{"formula": "Au2La2Sr", "sg": "P4/mbm", "xc": "DFT (r2SCAN)", "real part of the relative permittivity at 633 nm": -9.2, "imaginary part of the relative permittivity at 633 nm": 14}
{"formula": "Cu2BaSb3", "sg": "I4/mmm", "xc": "r²SCAN+rVV10", "real part of the relative permittivity at 633 nm": -2.0, "imaginary part of the relative permittivity at 633 nm": 16}
{"formula": "Au4Ag3Pt", "sg": "Immm", "xc": "DFT (r2SCAN)", "real part of the relative permittivity at 633 nm": -12, "imaginary part of the relative permittivity at 633 nm": 11}
{"formula": "Cu2PtIr3B3", "sg": "Amm2", "xc": "DFT (r2SCAN)", "real part of the relative permittivity at 633 nm": 1.7, "imaginary part of the relative permittivity at 633 nm": 21}
{"formula": "TiHfSbAs", "sg": "P-3m1", "xc": "DFT (r2SCAN)", "real part of the relative permittivity at 633 nm": 4.6, "imaginary part of the relative permittivity at 633 nm": 19}
{"formula": "AgBaO2", "sg": "Cmcm", "xc": "DFT (r2SCAN)", "real part of the relative permittivity at 633 nm": 3.5, "imaginary part of the relative permittivity at 633 nm": 0.91}
{"formula": "Tc2MnKO8", "sg": "P-3m1", "xc": "DFT (r2SCAN)", "real part of the relative permittivity at 633 nm": 3.2, "imaginary part of the relative permittivity at 633 nm": 3.5}
{"formula": "Ta3TiCa4N8", "sg": "R-3m", "xc": "DFT (r2SCAN)", "real part of the relative permittivity at 633 nm": 5.5, "imaginary part of the relative permittivity at 633 nm": 3.3}